Simulation summary

Calculations on Na3Mg2Sn (space group I41/amd, #141) (no spin) with r2SCAN meta-GGA yield a density of 2.58 g/cc, a cohesive energy of 1.77 eV per atom and a D(EF) of 0.149 per eV per atom.

With r2SCAN+rVV10, we obtain for Sc2Te3 (space group Fddd) a density of 5.29 g/cc, a signed distance to the hull of all other phases (positive above) of -51 meV/atom and a cohesive energy of 4.63 eV per atom. In experiments on Sc2Te3 (hexagonal), the density is 5.29 g/cm³ (298 K). In experiments on Sc2Te3 (phase not stated), the cohesive energy is 4.38 eV per atom (heats of formation).